Calculated properties

Crystal	Symmetry	Theory	Heat of formation [eV per atom]
CsK5S6	Amm2	DFT-PBEsol	-0.95